| Compound | Space group | Functional | Result |
|---|---|---|---|
| Cs2 I5 Rh1 | P4/mmm, No. 123 | r²SCAN | volume of the conventional unit cell 367.4 Å³; number of atoms in the cell 8 |
| In1 Na1 S3 Zn1 | R3m, No. 160 | r²SCAN | volume of the conventional unit cell (hexagonal axes) 369.7 Å³; number of formula units Z 3 |
| C2 Nb1 Ti1 | R3m, No. 160 | r²SCAN | volume of the conventional unit cell (hexagonal axes) 131.4 Å³; number of atoms in the cell 12; volume per atom 10.95 Å³ |
| As3 La4 P1 Pd2 Pt2 | Imm2, No. 44 | r²SCAN | volume of the conventional unit cell 532.2 Å³; number of formula units Z 2; volume per atom 22.17 Å³ |
| Al5 As3 Se3 | Pmm2, No. 25 | PET-OMat-S (machine-learned potential) | volume of the conventional unit cell 272.8 Å³; number of formula units Z 1 |
| LaTaNbPt2 | I-4m2 | PBEsol | volume of the conventional unit cell (Z = 2) 208.0 Å³ |
| S5 Ta2 Te1 W1 | Cm, No. 8 | HSE06+D3(BJ) | volume of the conventional unit cell (Z = 2) 341.9 Å³; volume per atom 19.00 Å³ |
| Ge3 P4 | P-43m, No. 215 | r²SCAN | volume of the conventional unit cell (7 atoms) 142.7 Å³ |
| B6 Mn1 V2 Zr3 | Immm, No. 71 | PBE | volume of the conventional unit cell 571.7 Å³; number of atoms in the cell 48 |
| NbAu2 | P6/mmm | PET-OMat-S (machine-learned potential) | volume of the conventional unit cell 52.40 Å³; number of atoms in the cell 3 |
| As2 Be2 Mg1 | P-3m1, No. 164 | rSCAN | volume of the conventional unit cell 79.10 Å³; number of atoms in the cell 5 |
| Cu3P | P6322 | r²SCAN | volume of the conventional unit cell (Z = 2) 111.1 Å³ |